Calculated properties

formula & space group & case & method & result \\
\hline
orthorhombic sodium metasilicate & #36 & - & r²SCAN & largest squared electromechanical coupling factor for thickness-shear vibration 4.3 %; maximum effective transverse piezoelectric coefficient e$_{31}$,f 0.36 C/m2; (e$_{31}$,f²/ε)_max 2.2 GPa \\
FeAuF6 & R-3 & at 300 K & r²SCAN+U & percentage ratio of third-order to harmonic forces under classical thermal sampling 22; percent of heat-carrying phonon scattering due to four-phonon processes 10; tunnelling contribution as a percentage of thermal conductivity 4 \\
SiB3 & Imma & (110) surface & r²SCAN & surface energy γ 2.04 J/m^2 \\
tetragonal CdZn$_2$SSe$_2$ & #119 & - & r²SCAN+D4 & formation energy from the elements -0.85 eV/atom \\